r²SCAN+rVV10 predicts that Li₃Cd₄SbTe₈ (P4̄) has a bulk modulus of 29 GPa.
DFT-r2SCAN predicts that Y₃Sc₂ (R3̄m) has a mean Bader charge (Y) of 0.18 e and a mean Bader charge (Sc) of -0.06 e.
DFT-r2SCAN gives NaLiScF₅ (C2/c) a volume of 13.1 Å³ per atom.
r²SCAN+rVV10 with HSE06 band edges gives ScAl₃C₃(0001) (P6₃/mmc) deposited on ZnO(0001)A (P6₃mc) a valence offset (film less substrate) of 2.42 eV and a conduction offset (film less substrate) of 0.63 eV.
strained cells' stresses (r²SCAN) predicts that BaCu₂Te₂ (Pnma) has a longitudinal modulus, as AMSET was given it of 82 GPa.
DFT-r2SCAN predicts that InIr₄Se₈ (F4̄3m) has a unscreened plasma energy of free electrons of 1.48 eV, a lowest plasmon of 19.93 eV, a sunlight absorbed by an opaque piece of 64 %, a daylight through a 10 nm film of 38 % and a mean interband ε2 from 800 to 2500 nm of 5.5.
PBEsol on HSE06 bands gives holes in h-BN (P6₃/mmc) a conductivity mass at 300 K (a) of 1.2 m_e and a conductivity mass at 300 K (c) of 4.8 m_e.
DFT-r2SCAN predicts that Ta₃V₂Ge₃ (P6₃/mcm) has a field gradient Vzz (Ta) of 2.37 ×10²¹ V/m², a field gradient's asymmetry (Ta) of 0.06, a quadrupole coupling size (Ta) of 181 MHz, a highest NQR line (Ta) of 38.9 MHz, a field gradient Vzz (V) of -3.96 ×10²¹ V/m² and a field gradient's asymmetry (V) of 0.00.